Calculations on Cu3ZnTe4 (space group P3m1) with r2SCAN+rVV10 yield a unit cell volume (8 atoms) of 202.6 Å³ and a volume per atom of 25.33 Å³.
With LDA, we obtain for rock-salt MgSe a unit cell volume (8 atoms) of 161.3 Å³.
Calculations on Sc5GaP6 (space group P4/mmm) with r²SCAN yield a unit cell volume (Z = 1) of 224.5 Å³.
With PBE, we obtain for Ta2AsP (space group Imm2) a unit cell volume (8 atoms) of 134.2 Å³.
With PBEsol, we obtain for Ta2CrFeRu2 (space group C2/m) a unit-cell volume of 168.6 Å³, a number of formula units Z of 2 and a volume per atom of 14.05 Å³.
Calculations on MnP-type PdGe with MACE-MPA-0 (machine-learned potential) yield a unit-cell volume of 131.8 Å³, a number of formula units Z of 4 and a volume per atom of 16.48 Å³.
Calculations on MgHfPt2As2 (space group I-42d) with PBEsol yield a conventional cell volume of 452.8 Å³ and a number of formula units Z of 4.
With r2SCAN+rVV10, we obtain for NiFeAl2S5 (space group C2/m) a unit cell volume (144 atoms) of 2418 Å³ and a volume per atom of 16.79 Å³.